compound & space group & functional & remark & result \\
\hline
La3TlC & Pm-3m, No. 221 & r2SCANh & - & total spin moment 0.00 μB per formula unit \\
FeScAlCrTe6 & P21, No. 4 & r2SCAN+rVV10 & - & net magnetisation per formula unit 0.00 Bohr magnetons \\
tin(II) oxide & Cmce, No. 64 & r2SCAN+rVV10 & - & total spin moment 0.00 μB per formula unit \\
CrMoAs2O6 & P-31c, No. 163 & r2SCAN+rVV10 & - & total magnetic moment 0.00 μB/formula unit \\
Ti3Pd4 & R-3 & r2SCAN meta-GGA & - & total spin moment 0.00 μB/formula unit \\
TiZn2Al & P4/mmm & r2SCAN meta-GGA & - & total magnetic moment per formula unit 0.00 μB \\
GdAgAl4Ge2 & R-3m & DFT (PBEsol) & another spin order may be lower & magnetic moment per formula unit 7.04 μB \\
Sc3Ti2Ge3 & Pnma & r2SCAN meta-GGA & - & magnetic moment per formula unit 2.63 μB \\
Rh3CuPd2 & P-62m, No. 189 & DFT-LDA & another spin order may be lower & magnetic moment per formula unit 1.08 μB \\
Cu2UF6 & P321 & HISS & another spin order may be lower & total moment μ_tot 2.00 μB per formula unit \\
SrCu6O4 & Pban & r2SCANh & - & net magnetisation per formula unit 0.00 Bohr magnetons \\
tin monoarsenide & R-3m, No. 166 & HSE06 hybrid DFT & - & total spin moment per formula unit 0.00 μB \\
CaBiZnVO6 & P21/m & r2SCAN meta-GGA & - & net magnetic moment 0.00 μB per formula unit \\
Ca3Sn4Se7 & R-3m, No. 166 & r2SCAN+rVV10 & - & total magnetic moment 0.00 μB per formula unit \\
VPd3 & R-3m & r2SCAN meta-GGA & another spin order may be lower & total magnetic moment 1.46 μB/formula unit \\
gamma′-Fe4N & Pm-3m & MS-B86bl & - & magnetic moment per formula unit 10.54 μB \\